SevenNet-l3i5 (machine-learned potential) gives ScIrRhSi2 (I-4m2) a softest optical mode frequency at q = 0 (negative if unstable) of 97.64 cm⁻¹.

r²SCAN gives La3CrS6 (Pnnm) a volume per atom of 22.7 A^3/atom.

r²SCAN gives paratellurite (tellurium dioxide) (absolute temperature 300 K) a median heat-carrier MFP of 19 nm, a median heat-carrier speed of 2.1 km s⁻¹ and a median lifetime of heat-carrying phonons of 9.0 ps.

PBEsol gives LaYRu2Ge2Si4 (Amm2) an isotropic aggregate V_P of 5.561 km s⁻¹, a v_t (polycrystal) of 2.966 km s⁻¹ and a Debye temperature (elastic) of 378.0 K.

SevenNet-l3i5 (machine-learned potential) gives Ag3AsSe4 (P-43m) a formation enthalpy of -0.07 eV/atom.

r²SCAN predicts that NiCu5Zn4 (P4/mmm) has an intraband plasma frequency of 7.64 eV, an rms electron group velocity at E_F of 9.26 ×10⁵ m/s, an interconnect figure of merit ρλ of 8.38 ×10⁻¹⁶ Ω m², a smallest principal plasma frequency of 7.48 eV, a ħω_p (max) of 7.72 eV and a ρλ product along the best axis of 7.93 ×10⁻¹⁶ Ω m².

r²SCAN+U gives chromium antimonate (Cmmm) (absolute temperature 300 K) an intragrain lattice thermal conductivity along a for a grain size of 100 nm of 20 W m-1 K-1, a lattice thermal conductivity along the b axis within a single 100 nm grain of 17 W m-1 K-1 and an intragrain lattice thermal conductivity along c for a grain size of 100 nm of 39 W m-1 K-1.

r²SCAN+rVV10 predicts that C17H15BF2N2O2 (P-1) has an effective mass of electrons of 24.00 m0.

r²SCAN predicts that Ca2Cu3GaAl4 (P-4m2) has an electric field gradient V_zz at Ca of 1.31 ×10²¹ V/m², a quadrupole asymmetry parameter for calcium of 0.46, a magnitude of C_Q(Ca) of 1.29 MHz, a highest ν_NQR(Ca) of 0.270 MHz, an electric field gradient V_zz at Ga of -3.67 ×10²¹ V/m² and a quadrupole asymmetry parameter for gallium of 0.00.

MACE-MPA-0 (machine-learned potential) gives Sn7S5Se2 (C2/m) a polycrystalline shear modulus in the Voigt-Reuss-Hill approximation of 19.76 GPa, a Young's modulus E in the Hill approximation of 52.80 GPa, a ν_H of 0.336, an isotropic aggregate V_P of 3.897 km s⁻¹, a v_t (polycrystal) of 1.938 km s⁻¹ and a Debye temperature (elastic) of 218.8 K.

HSE06 gives SiO(SeO3) (P21) a calculated E_g of 5.85 eV.

r²SCAN+rVV10 predicts that Ag3PdBr7 (Cm) has an electron effective mass m_n* (density of states) of 0.69 m0, an effective conduction band density of states (300 K) of 1.4e+19 cm^-3, a spacing of the two lowest CBs of 0.38 eV, a hole effective mass of 2.4 m0, a hole DOS mass m_dh of 2.5 m0 and an effective DOS N_v (T = 300 K) of 1e+20 cm^-3.

HSE06 predicts that CaHgSiO4·H2O (Cc) has a calculated min. direct gap of 3.97 eV, a calculated E_g (with SOC) of 3.79 eV and a calculated minimum vertical band gap in the presence of SOC of 3.97 eV.

r²SCAN predicts that the (100) surface of cubic hafnium(IV) nitride (a half layer of Hf termination above 2 N, from the bulk band edges) has a surface ionization potential of 3.71 eV.

r²SCAN+rVV10 predicts that K2NiVSe4 (Fddd) has a ΔE to next VB (same spin) of 0.09 eV.

r²SCAN+rVV10 shifted to the HSE06 gap gives K2ZrAs2 (Ibam) a refractive index extrapolated to infinite wavelength of 2.58, a high-frequency dielectric constant of 6.67, a real part of the complex refractive index at 589 nm of 2.33, a Δn (long-wavelength limit) of 0.771, a birefringence value (Δn) at λ = 589 nm of 0.685 and a direct absorption edge (α = 1 μm⁻¹) of 1.47 eV.